First-principles data

GaNi5As (space group P4/mmm)
functional: GGA-PBEsol
formation energy: -0.32 eV/atom

C9H10N4O4 (space group P-1)
functional: r2SCAN+rVV10
formation energy: -0.09 eV/atom

Ni3P (space group I-4)
functional: r²SCAN
formation energy: -0.44 eV/atom
measured: formation enthalpy -200.2 kJ/mol (298 K, relative to white phosphorus)

UHgTlBr6 (space group P-31c)
functional: r2SCAN+U
formation energy: -1.12 eV/atom

Rb2Al2Si3S10 (space group Fdd2)
functional: r2SCAN+rVV10
formation energy: -1.14 eV/atom

ordered In0.5Al0.5N (space group Pna21)
functional: PET-OMAD-S (machine-learned potential)
formation energy: -0.75 eV/atom

ZnNbTi2N (space group P4/mmm)
functional: r²SCAN
formation energy: -0.83 eV/atom

HfSBr (space group Pmmn)
functional: r2SCAN+rVV10
formation energy: -1.67 eV/atom

ordered HgS0.2Se0.4Te0.4 (space group R3m)
functional: rVV10
formation energy: -0.07 eV/atom

ordered Sn0.5Ge0.5Se0.5Te0.5 (space group Cc)
functional: GGA-PBEsol
formation energy: -0.24 eV/atom

Sn2NiAuCu (space group P3m1)
functional: TM
formation energy: -0.20 eV/atom

CaBi2S4 (space group R-3m), sheet, 1 layer
functional: vdW-DF2
formation energy: -1.01 eV/atom

Pd24Y8B (space group Pm-3m)
functional: r²SCAN
formation energy: -0.91 eV/atom

In5TlCu2P4S4 (space group I-42m)
functional: MACE-MPA-0 (machine-learned potential)
formation energy: -0.28 eV/atom

W2MnRu (space group Fm-3m)
functional: GGA-PBEsol
formation energy: 0.26 eV/atom

ordered HgMn3S3.5Se0.5 (space group P3m1)
functional: MACE-MPA-0 (machine-learned potential)
remark: not the ground state
formation energy: -0.42 eV/atom